Computed values

## FrK2Cu3As2 (No. 166)
r²SCAN+rVV10 results
electrons per atom (filled shells, As 4p): 4.5
band centre from the valence band top (filled shells, As 4p): -1.93 eV

## pyrite-type zinc diselenide
DFT (r2SCAN) results
electrons per atom (filled shells, Zn 3d): 10
band centre from the valence band top (filled shells, Zn 3d): -7.12 eV
electrons per atom (filled shells, Se 4p): 4.6
band centre from the valence band top (filled shells, Se 4p): -3.51 eV

## La2AgAlSe5 (No. 36)
r²SCAN+rVV10 results
electrons per atom (filled shells, Ag 4d): 9.9
band centre from the valence band top (filled shells, Ag 4d): -3.11 eV
electrons per atom (filled shells, La 5d): 1.8
electrons per atom (filled shells, La 4f): 0.2
band centre from the valence band top (filled shells, La 4f): -1.44 eV
electrons per atom (filled shells, Al 3p): 1.7

## Rh8Ir (No. 139)
DFT (r2SCAN) results
electrons per atom (filled shells, Rh 4d): 8.1
band centre from the Fermi level (filled shells, Rh 4d): -3.18 eV
electrons per atom (filled shells, Ir 5d): 7.8
band centre from the Fermi level (filled shells, Ir 5d): -3.79 eV

## heterosite iron phosphate
r²SCAN+U results
electrons per atom (filled shells, Fe 3d): 5.6
band centre from the valence band top (filled shells, Fe 3d): -6.10 eV
electrons per atom (filled shells, P 3p): 1.0
band centre from the valence band top (filled shells, P 3p): -5.38 eV
electrons per atom (filled shells, O 2p): 5.1
band centre from the valence band top (filled shells, O 2p): -3.19 eV

## Li3AuO2 (No. 136)
DFT (r2SCAN) results
electrons per atom (filled shells, Au 5d): 9.4
band centre from the valence band top (filled shells, Au 5d): -2.77 eV
electrons per atom (filled shells, O 2p): 5.3
band centre from the valence band top (filled shells, O 2p): -2.33 eV

## La2Pd4AlSn3 (No. 115)
DFT (r2SCAN) results
electrons per atom (filled shells, La 5d): 2.0
band centre from the Fermi level (filled shells, La 5d): -2.10 eV
electrons per atom (filled shells, La 4f): 0.1
band centre from the Fermi level (filled shells, La 4f): -1.71 eV
electrons per atom (filled shells, Pd 4d): 9.3
band centre from the Fermi level (filled shells, Pd 4d): -3.36 eV

## PdGe14Si17 (Pm)
DFT (r2SCAN) results
electrons per atom (filled shells, Pd 4d): 9.2
band centre from the Fermi level (filled shells, Pd 4d): -3.93 eV
electrons per atom (filled shells, Ge 4s): 1.3
band centre from the Fermi level (filled shells, Ge 4s): -9.38 eV
electrons per atom (filled shells, Ge 4p): 2.7
band centre from the Fermi level (filled shells, Ge 4p): -3.76 eV

## Sc5In2Si2 (Cmce)
DFT (r2SCAN) results
electrons per atom (filled shells, Si 3p): 3.3
band centre from the Fermi level (filled shells, Si 3p): -2.76 eV

## Y3Ru2Ge3 (No. 63)
DFT (r2SCAN) results
electrons per atom (filled shells, Y 4d): 2.0
band centre from the Fermi level (filled shells, Y 4d): -2.20 eV
electrons per atom (filled shells, Ru 4d): 7.5
band centre from the Fermi level (filled shells, Ru 4d): -2.17 eV
electrons per atom (filled shells, Ge 4s): 1.3
band centre from the Fermi level (filled shells, Ge 4s): -8.91 eV

## Zn2In (No. 194)
DFT (r2SCAN) results
electrons per atom (filled shells, Zn 3d): 10
band centre from the Fermi level (filled shells, Zn 3d): -7.95 eV
electrons per atom (filled shells, In 5s): 1.5
band centre from the Fermi level (filled shells, In 5s): -5.22 eV
electrons per atom (filled shells, In 5p): 2.6
band centre from the Fermi level (filled shells, In 5p): -3.84 eV

## HfZrTiNiPd3As4 (No. 6)
DFT (r2SCAN) results
electrons per atom (filled shells, Hf 5d): 3.0
band centre from the Fermi level (filled shells, Hf 5d): -3.21 eV
electrons per atom (filled shells, Zr 4d): 3.1
band centre from the Fermi level (filled shells, Zr 4d): -3.03 eV
electrons per atom (filled shells, Ti 3d): 2.9
band centre from the Fermi level (filled shells, Ti 3d): -2.24 eV